| compound | space group | method | result |
|---|---|---|---|
| Bi2MnGaO6 | P1 | r2SCAN+U | elastic constant (C44) 70.3 GPa; elastic constant (C55) 63.2 GPa; elastic constant (C66) 52.1 GPa; elastic constant (C14) -25.9 GPa; elastic constant (C15) -8.5 GPa; elastic constant (C16) 11.9 GPa |
| ordered Mg0.25Zn0.75O | Pmn21 | DFT-r2SCAN | elastic constant (C44) 41.6 GPa; elastic constant (C55) 41.7 GPa; elastic constant (C66) 42.6 GPa |
| ordered AlSb0.75As0.25 | P-43m | r2SCAN+rVV10 | elastic constant (C11) 93.2 GPa; elastic constant (C12) 45.2 GPa; elastic constant (C44) 44.3 GPa |
| C4H7K3O12P2 | P-1 | r2SCAN+rVV10 | elastic constant (C44) 8.9 GPa; elastic constant (C55) 8.5 GPa; elastic constant (C66) 11.4 GPa; elastic constant (C14) -4.5 GPa; elastic constant (C15) 6.7 GPa; elastic constant (C16) 0.1 GPa |